Task: estimate the r2SCAN meta-GGA result for KPtS6I [No. 149] ((10-10) biaxial strain, ε = +1.5%).
Answer: calculated smallest direct gap 0.309 eV

Task: estimate the GW (G₀W₀@PBE) result for Au2S [No. 224] ((001) biaxial strain, ε = -1%).
Answer: calculated smallest direct gap 2.449 eV

Q: What does DFT (PBEsol) give for sinoite (Si2N2O)?
A: The calculated smallest direct gap is 4.936 eV.

Task: estimate the GW (G₀W₀@PBE) result for MgO [Fm-3m] (+2.4% biaxial strain in the (001) plane).
Answer: calculated smallest direct gap 6.717 eV
Measurements on unstrained MgO (Fm-3m) find a band gap of 7.8 eV (direct).